First-principles data

Ni2GeTi (space group Pmmn)
functional: MACE-MPA-0 (machine-learned potential)
cell volume: 101.7 Å³
number of atoms in the cell: 8

RhCo4Ag (space group P-6)
functional: DFT-PBE
conventional cell volume (6 atoms): 76.39 Å³

Rb2CdF2I2 (space group I4/mmm)
functional: DFT-HSE06
conventional cell volume (Z = 2): 419.6 Å³
volume per atom: 29.97 Å³

TaNb5Ru2 (space group I4/mmm)
functional: PET-OMAD-S (machine-learned potential)
cell volume: 263.4 Å³
number of formula units Z: 2

Y10Ga3Si3 (space group P-62m)
functional: DFT-r2SCAN
conventional cell volume: 410.2 Å³
number of atoms in the cell: 16
volume per atom: 25.64 Å³

Pb3Ti2SnO9 (space group Cm)
functional: DFT-r2SCAN
volume of the unit cell: 390.0 Å³
number of atoms in the cell: 30

Ta2Se3 (space group P2_1/m)
functional: DFT-HSE06
unit cell volume (Z = 2): 199.6 Å³

NbPtAg3Pd (space group C2/m)
functional: DFT-r2SCAN
conventional cell volume (Z = 4): 394.8 Å³
volume per atom: 16.45 Å³

NaLiNb2O6 (space group R3)
functional: PET-OMat-S (machine-learned potential)
conventional cell volume (hexagonal axes): 377.2 Å³
number of formula units Z: 3

Zr2Ag (space group I4/mmm)
functional: PET-OMat (a learned potential that was trained on PBE), at its own relaxed structure and not DFT's
volume of the conventional unit cell: 129.1 Å³
number of formula units Z: 2

CoPd (space group P4/mmm)
functional: DFT-PBE
unit cell volume (2 atoms): 26.59 Å³

Mg2Cu3As (space group R-3m)
functional: DFT-HSE06
volume of the unit cell (hexagonal axes, 18 atoms): 274.3 Å³